Calculated properties

| Formula | Space group | Method | Result |
|---|---|---|---|
| W6PtCo | Pm-3 | DFT-PBEsol | unit-cell volume 120.0 Å³; number of atoms in the cell 8 |
| Ba12PtAu5 | C2/m | r2SCAN+rVV10 | unit-cell volume 1705 Å³; number of atoms in the cell 36 |
| PdCu2Sn2 | P-6m2 | DFT (r2SCAN) | unit-cell volume (Z = 1) 89.93 Å³ |
| AgAl5S8 | F-43m | DFT (r2SCAN) | unit-cell volume (Z = 4) 1037 Å³; volume per atom 18.51 Å³ |
| PrMg3Te4 | P3m1 | DFT (r2SCAN) | unit-cell volume 539.5 Å³; number of formula units Z 2 |
| Ni3Sn2Sb2 | C2/m | DFT-PBE | unit-cell volume 261.3 Å³; number of atoms in the cell 14 |
| diamond-cubic germanium | Fd-3m | MS2 | unit-cell volume 182.7 Å³; number of atoms in the cell 8 |
| GaAl3N4 | P-4m2 | PET-OMAD-S (machine-learned potential) | unit-cell volume 85.72 Å³; number of formula units Z 1; volume per atom 10.71 Å³ |
| carborundum | P6_3/mmc | GFN1-xTB (tight binding) | unit-cell volume (4 atoms) 69.52 Å³ |
| CdZnSe2 | P-4m2 | PW91 | unit-cell volume (4 atoms) 106.3 Å³ |
| Rh3PdSn2 | Pmc2_1 | DFT (r2SCAN) | unit-cell volume (12 atoms) 191.6 Å³ |
| Zr4NiZn | P4/mcc | DFT (r2SCAN) | unit-cell volume 230.2 Å³; number of formula units Z 2; volume per atom 19.18 Å³ |
| Ta5Nb | Pmmm | optB88-vdW | unit-cell volume 111.2 Å³; number of atoms in the cell 6 |
| hcp lanthanum metal | P6_3/mmc | DFT-PBEsol | unit-cell volume 69.18 Å³; number of atoms in the cell 2; volume per atom 34.59 Å³ |
| RuBeSi | I4mm | DFT (r2SCAN) | unit-cell volume 66.66 Å³; number of atoms in the cell 6 |
| Ta2Be2Ge | P4/mbm | DFT (r2SCAN) | unit-cell volume 129.5 Å³; number of formula units Z 2; volume per atom 12.95 Å³ |
| SrPdO(AsO4) | C2/c | DFT (r2SCAN) | unit-cell volume 452.2 Å³; number of formula units Z 4 |
| Sn2SSe | Pmm2 | DFT-PBE | unit-cell volume (4 atoms) 107.0 Å³ |
| GePb2C2 | R3m | rVV10 | unit-cell volume (hexagonal axes, Z = 6) 674.1 Å³ |
| CdMg4S3Se2 | R3m | PET-MAD-S 1.6 (machine-learned potential) | unit-cell volume (hexagonal axes) 739.8 Å³; number of formula units Z 3 |
| MgMn2SeF4 | P-4m2 | r2SCAN+U | unit-cell volume 132.5 Å³; number of formula units Z 1 |
| VWO5 | I4mm | PET-OMAD-S (machine-learned potential) | unit-cell volume 230.1 Å³; number of atoms in the cell 14 |
| CsPO3 | Pnma | hybrid DFT (HSE06) | unit-cell volume 408.4 Å³; number of formula units Z 4; volume per atom 20.42 Å³ |
| Li2PtGa | F-43m | optB88-vdW | unit-cell volume 226.2 Å³; number of formula units Z 4; volume per atom 14.13 Å³ |
| Sc3PTe2 | C2/c | MACE-MPA-0 (machine-learned potential) | unit-cell volume 559.6 Å³; number of atoms in the cell 24; volume per atom 23.32 Å³ |
| SnGe4Si7 | Cm | DFT (LDA) | unit-cell volume 509.0 Å³; number of atoms in the cell 24 |
| Sr2HfO4 | Pbca | DFT (r2SCAN) | unit-cell volume 425.9 Å³; number of atoms in the cell 28 |
| HfZr3Ir2Ga6 | R3m | PET-OMat-S (machine-learned potential) | unit-cell volume (hexagonal axes) 613.5 Å³; number of atoms in the cell 36 |
| TlHf2ZrS6 | Cm | DFT (r2SCAN) | unit-cell volume (20 atoms) 541.2 Å³; volume per atom 27.06 Å³ |
| SiGe5N8 | R-3m | DFT-PBEsol | unit-cell volume (hexagonal axes) 408.8 Å³; number of formula units Z 3 |
| rhombohedral molybdenum(IV) sulfide | - | rev-vdW-DF2 | unit-cell volume (hexagonal axes, Z = 3) 159.8 Å³ |
| Ho3AuO6 | P-1 | DFT (r2SCAN) | unit-cell volume (10 atoms) 132.8 Å³; volume per atom 13.28 Å³ |